Calculated properties

r2SCAN+rVV10 run on La3AlCl3 (Pm-3m) finished: total spin moment per formula unit = 0.00 μB
r2SCAN run on BiCuF6 (P-1) finished: total spin moment per formula unit = 0.00 μB
PBEsol run on FeCo5Mg2 (I4/mmm) (remark: another spin order may be lower) finished: total spin moment per formula unit = 9.24 μB
r2SCAN run on Y8Ni2S (C2/m) finished: total spin moment per formula unit = 0.00 μB
HSE06 run on Sn2Cr3Te8 (C2/m) (remark: another spin order may be lower) finished: total spin moment per formula unit = 8.86 μB
r2SCAN+U run on Co3ZrO5 (Pc) finished: total spin moment per formula unit = 0.00 μB
HSE06 run on CdNiO2 (P3m1) (remark: another spin order may be lower) finished: total spin moment per formula unit = 2.03 μB
r2SCAN+rVV10 run on Nb11Co10Au4Hg4Sn11 (Amm2) finished: total spin moment per formula unit = 0.00 μB
WC run on Mn3IrP (P-4m2) finished: total spin moment per formula unit = 0.00 μB
r2SCAN+rVV10 run on NbReO5Cl2 (P1) finished: total spin moment per formula unit = 0.00 μB
r2SCAN run on SrAg (Cmcm) finished: total spin moment per formula unit = 0.00 μB
LDA (VWN) run on RbVBr3 (P63/mmc) (remark: other calculations of this phase find no net moment) finished: total spin moment per formula unit = 3.00 μB
r2SCAN run on Pd6InPo2 (P4mm) finished: total spin moment per formula unit = 0.00 μB
r2SCAN run on Zn5MnPt6 (Immm) (remark: not the ground state) finished: total spin moment per formula unit = 4.45 μB
r2SCAN+rVV10 run on Co3RuP2 (Pmn21) finished: total spin moment per formula unit = 2.8 μB
PBE run on AlZr2Te2 (I4/mmm) finished: total spin moment per formula unit = 0.00 μB
r2SCANh run on Ca15SnGe16O48 (Cm) finished: total spin moment per formula unit = 0.00 μB
HSE06 run on YbFe2O4 (R-3m) (remark: 4f moments left out) finished: total spin moment per formula unit = 10.00 μB
HSEsol run on GaSI7 (Pc) finished: total spin moment per formula unit = 0.00 μB
r2SCAN run on Gd4GaTe3 (P2/c) (remark: the magnetic order is undecided) finished: total spin moment per formula unit = 0.19 μB
r2SCAN+rVV10 run on NbOBr2Cl (C2) finished: total spin moment per formula unit = 0.00 μB
r2SCAN run on D019 Ti3In finished: total spin moment per formula unit = 0.00 μB
r2SCAN run on NaLaTi2O6 (Pmc21) finished: total spin moment per formula unit = 0.00 μB
r2SCAN run on Rh(BF4)F2 (P-1) finished: total spin moment per formula unit = 0.00 μB
r2SCAN run on Li2GeIrO6 (P2221) finished: total spin moment per formula unit = 0.00 μB
r2SCAN+rVV10 run on Tl3In3USe8 (R-3m) finished: total spin moment per formula unit = 0.00 μB
r2SCAN+rVV10 run on RaSi2O3S2 (Cmc21) finished: total spin moment per formula unit = 0.00 μB
r2SCAN run on Mn2Pt3S6 (R-3m) finished: total spin moment per formula unit = 8.00 μB
r2SCAN run on AlSbO3 (R-3) finished: total spin moment per formula unit = 0.00 μB
r2SCAN run on In3Y4Fe2 (P2/m) (remark: another spin order may be lower) finished: total spin moment per formula unit = 3.10 μB
HSEsol run on BaZrN2 (P4/nmm) finished: total spin moment per formula unit = 0.00 μB
r2SCAN run on MoBe8Si7As12P4 (P1) (remark: the magnetic order is undecided) finished: total spin moment per formula unit = 2.00 μB